Calculated properties

| formula | space group | method | result |
|---|---|---|---|
| AgCu4La | #216 | r2SCAN | energy above hull 9 meV/atom; cohesive energy 3.88 eV/atom; states at Fermi level 0.42 per eV per atom; unenhanced Sommerfeld coefficient 5.94 mJ/(mol K²); density 8.71 g/cm³ |
| Pd3RuSc10 | #194 | r2SCAN | energy above hull 5 meV/atom; cohesive energy 4.74 eV/atom; states at Fermi level 1.13 per eV per atom; unenhanced Sommerfeld coefficient 37.2 mJ/(mol K²); density 5.02 g/cm³ |
| CrPdSe4 | #74 | r2SCAN | energy above hull 57 meV/atom; cohesive energy 3.40 eV/atom; states at Fermi level 0.42 per eV per atom; unenhanced Sommerfeld coefficient 5.88 mJ/(mol K²); density 6.02 g/cm³ |
| Al4AuGe2Sc | #166 | r2SCAN | energy above hull 0.0 meV/atom; cohesive energy 4.13 eV/atom; states at Fermi level 0.21 per eV per atom; unenhanced Sommerfeld coefficient 4.00 mJ/(mol K²); density 5.45 g/cm³; formation energy with spin-orbit coupling -0.454 eV/atom |
| Cu2YZn5 | #71 | r2SCAN | energy above hull 80 meV/atom; cohesive energy 2.64 eV/atom; states at Fermi level 0.39 per eV per atom; unenhanced Sommerfeld coefficient 7.36 mJ/(mol K²); density 7.12 g/cm³ |
| AgLa4Mg | #123 | r2SCAN | energy above hull 12 meV/atom; cohesive energy 3.51 eV/atom; states at Fermi level 0.92 per eV per atom; unenhanced Sommerfeld coefficient 13.02 mJ/(mol K²); density 5.86 g/cm³ |
| FeIrPt2Rh4 | #10 | r2SCAN | energy above hull 63 meV/atom; cohesive energy 5.70 eV/atom; states at Fermi level 0.97 per eV per atom; unenhanced Sommerfeld coefficient 18.32 mJ/(mol K²); density 15.5 g/cm³; formation energy with spin-orbit coupling -0.084 eV/atom |
| Fe4Ge6Zr | #121 | r2SCAN | energy above hull 160 meV/atom; cohesive energy 4.39 eV/atom; states at Fermi level 0.06 per eV per atom; unenhanced Sommerfeld coefficient 1.5 mJ/(mol K²); density 7.66 g/cm³ |
| SrHfSb2 | R-3m | r²SCAN+rVV10 | energy above hull 0.0 meV/atom; cohesive energy 4.48 eV/atom; states at Fermi level 0.17 per eV per atom; unenhanced Sommerfeld coefficient 1.60 mJ/(mol K²); density 7.14 g/cm³; formation energy with spin-orbit coupling -0.933 eV/atom |
| Hf2RhSc | #71 | r2SCAN | energy above hull 70 meV/atom; cohesive energy 6.02 eV/atom; states at Fermi level 0.62 per eV per atom; unenhanced Sommerfeld coefficient 5.80 mJ/(mol K²); density 10.54 g/cm³; formation energy with spin-orbit coupling -0.469 eV/atom |
| Hf4FeAl | P4/mcc | r2SCAN | energy above hull 84 meV/atom; cohesive energy 5.77 eV/atom; states at Fermi level 0.72 per eV per atom; unenhanced Sommerfeld coefficient 10.20 mJ/(mol K²); density 11.34 g/cm³; formation energy with spin-orbit coupling -0.160 eV/atom |
| EuK3P2S8 | #4 | r²SCAN+rVV10 | energy above hull 0.0 meV/atom; cohesive energy 3.81 eV/atom; states at Fermi level 0.37 per eV per atom; unenhanced Sommerfeld coefficient 12.2 mJ/(mol K²); density 2.76 g/cm³ |